DFT results

* AlCuLa₂S₅ in Cmc2₁: r²SCAN C44 29.1 GPa, C55 49.0 GPa, C66 46.6 GPa
* BaZn3Sn3 in R-3m: r²SCAN number of 5p electrons per barium atom in filled states 6.0, Ba 5p-band center vs. EF (occupied states) -13.99 eV, number of 3d electrons per zinc atom in filled states 10, Zn 3d-band center vs. EF (occupied states) -7.50 eV, number of 5s electrons per tin atom in filled states 1.7, Sn 5s-band center vs. EF (occupied states) -6.77 eV
* HgCaGe in P6₃/mmc: BEEF-vdW mean atomic volume 26 Å³/atom
* Na4SrCl6 in Cmcm: r2SCAN shifted to the HSE06 gap static refractive index n(0) 1.63, high-frequency dielectric constant 2.64, optical constant n at 589 nm 1.65, long-wavelength birefringence 0.014, birefringence Δn at 589 nm 0.015, V-number 48
* Nb₃Br₇Cl in P3m1: r2SCAN+rVV10 electron band mass 7.40 mₑ
* AcSb in Fm3̄m: r2SCAN+rVV10 shear elastic modulus 33 GPa, tensile modulus 82 GPa
* C4H14O6P2Sn in P21/c: r2SCAN+rVV10 density of states effective mass for electrons 2.8 mₑ, effective DOS Nc (T = 300 K) 1.2e+20 per cm³, CB1–CB2 separation 0.00 eV, valence-band hole effective mass 6.7 mₑ, m*_DOS,h 9.2 mₑ, effective density of states in the valence band at 300 K 7.1e+20 per cm³
* CaZn3Al2 in Cmcm: r²SCAN incompressibility 65 GPa
* CuGd₂KS₄ in Cmcm: r²SCAN potassium phonon band centre 116 cm⁻¹, gadolinium phonon band centre 108 cm⁻¹, copper phonon band centre 118 cm⁻¹, sulfur phonon band centre 230 cm⁻¹
* AlZn₄Mg in F4̄3m: r²SCAN real part of the relative permittivity at 633 nm -43, imaginary permittivity ε″ at 633 nm 20
* monoclinic Cu₂GeS₃: r²SCAN C44 30.7 GPa, C55 31.5 GPa, C66 42.5 GPa, C15 13.4 GPa, C25 -13.5 GPa, C35 0.8 GPa
* Sn₃TeSe₈ in R3̄m, antisite Sn on the Se sublattice, Wyckoff position 18h (0.16, 0.84, 0.08), at the chemical potential limit most favourable to the defect: r2SCAN+rVV10 with HSE06 band edges formation energy in the +4 charge state with the Fermi level at the valence band maximum 2.04 eV, formation energy in the +3 charge state with the Fermi level at the valence band maximum 1.41 eV, formation energy in the +1 charge state with the Fermi level at the valence band maximum 1.84 eV
* CuTi2Te4 in I41/amd, Cr substituting for Cu, 1 in 4: GGA-PBEsol N(E) within ~0.4 eV of EF 0.670 states/eV per atom, spin polarisation near the Fermi level 39.71 %, total spin moment ms of the cell 8.036 μB, maximum local spin moment 3.570 μB
* Fm3̄m ThN (100)/R3̄m Sb₂Te₃ (0001): r2SCAN+rVV10 shortest film–substrate distance 2.57 angstrom, potential step due to the interface dipole -1.88 eV
* In₄LaSr in Imm2: r²SCAN bandwidth of hyperbolic dispersion 0.00 eV, average interband ε₂ between 800 and 2500 nm 35
* Al₃Zn₉Mo₂ in P3̄m1: r²SCAN imaginary dielectric function ε2 (interband only) at 0.5 eV 38, imaginary dielectric function ε2 (interband only) at 0.75 eV 13, imaginary dielectric function ε2 (interband only) at 1 eV 8.8, imaginary dielectric function ε2 (interband only) at 1.25 eV 10, imaginary dielectric function ε2 (interband only) at 1.5 eV 9.0, imaginary dielectric function ε2 (interband only) at 2 eV 12
* Cr₂Sr₆Li₂ON₈ in P1̄: r²SCAN K/μ 1.77, longitudinal wave speed cL 5.68 km s⁻¹, transverse sound velocity 3.22 km s⁻¹, average speed of sound 3.58 km s⁻¹, Debye characteristic temperature 432 K, minimum lattice thermal conductivity 1.1 W/(m K)
* Ac₆TeO₁₂ in R3̄: r²SCAN formation energy from the elements -3.2 eV/atom
* GaS in R-3m, interstitial H, in the growth that favours it most: r2SCAN+rVV10 with HSE06 band edges energy of defect formation with the Fermi level at the gap centre 1.84 eV
* CaO in P6₃/mmc: r²SCAN mh (∥ ab) 3.0 mₑ, hole eff. mass (c direction) 0.53 mₑ
* Mg6Au5Zn in Immm: r²SCAN density of states at the Fermi level with spin-orbit coupling 0.27 per eV per atom
* MgZn2-type Re₂Ho: r²SCAN unscreened intraband plasma energy 4.09 eV, minimum unscreened plasma energy over polarizations 3.90 eV, plasmonic FOM (−Re ε/Im ε) at 633 nm 0.27, absorptance averaged over the solar spectrum in the opaque limit 36 %, VLT (10 nm film) 18 %, average interband ε₂ between 800 and 2500 nm 55
* CaAgScTe3 in Cmcm: r2SCAN+rVV10 formation energy from the elements -1.2 eV/atom
* YO in Pmmn: r²SCAN hole eff. mass (c direction) 0.68 mₑ, a-axis hole mass mh,a 5.1 mₑ, hole effective mass along the b axis 11 mₑ